{"formula": "Ca2PdNbO6", "sg": "P21/m", "xc": "r²SCAN", "hole mass (at 20° from [10−1]) [m_e]": 0.82, "hole mass (at 22° from [101]) [m_e]": 6.6, "hole mass (along b) [m_e]": 7.1}